Simulation summary

- NiHf2S4 in Cm: r²SCAN unit cell volume 265.7 Å³, number of atoms in the cell 14
- CdRh2O4 in Fd-3m: r2SCANh unit cell volume (Z = 8) 672.6 Å³
- Ta10Ni2Rh3 in Pnnm: r²SCAN unit cell volume 482.1 Å³, number of atoms in the cell 30
- Sr4Al4Si4H3 in P3m1: r²SCAN unit cell volume 304.8 Å³, number of formula units Z 1, volume per atom 20.32 Å³